Compound; Space group; Functional; Result; measured
tetragonal CoNiAl2 intermetallic; P4/mmm; DFT-r2SCAN; "Curie temperature 231 K; mean field temperature 310 K; Curie Weiss temperature 310 K; magnon bandwidth 424 meV"; Co0.50Ni0.50Al (alloy, Pm-3m): Curie-Weiss temperature -266 K (Curie-Weiss fit with temperature-independent term, magnetic susceptibility)
orthorhombic Rh2Pd3Pt3 intermetallic; Immm; DFT-r2SCAN; "Curie temperature 521 K; mean field temperature 788 K; Curie Weiss temperature 734 K; magnon bandwidth 1010 meV"; -
HfFeGe; Pnma; DFT-r2SCAN; "Curie temperature 679 K; mean field temperature 982 K; Curie Weiss temperature 982 K; magnon bandwidth 395 meV"; -
rhombohedral NiF3 (nickel trifluoride); R-3; r²SCAN+U; "Curie temperature 83 K; mean field temperature 98 K; Curie Weiss temperature 98 K; magnon bandwidth 38 meV; spin wave stiffness 141 meV Å²; exchange stiffness 1.3 pJ/m"; -
trigonal Ba3YTi2O9 (barium yttrium titanium oxide); P-3m1; DFT-r2SCAN; "Curie temperature 121 K; mean field temperature 195 K; Curie Weiss temperature 195 K; magnon bandwidth 512 meV"; -
NaCr5Se8; C2/m; DFT-r2SCAN; "Curie temperature 156 K; mean field temperature 246 K; Curie Weiss temperature 234 K; magnon bandwidth 69 meV"; -
Mn3O2F4; C2; r²SCAN+U; "Curie temperature 255 K; mean field temperature 473 K; Curie Weiss temperature 465 K; magnon bandwidth 113 meV; spin wave stiffness 43 meV Å²; exchange stiffness 2.1 pJ/m"; -
Ni2InO4; Fd-3m; DFT-r2SCAN; "Curie temperature 209 K; mean field temperature 263 K; Curie Weiss temperature 263 K; magnon bandwidth 129 meV"; -